AlGaS2Se in #9 | WC (remark: doubtful: it includes the strain energy of another functional's geometry) | alloy formation enthalpy from the I41md parent compounds Ga2S2Se and Al2S2Se 1.920 meV atom⁻¹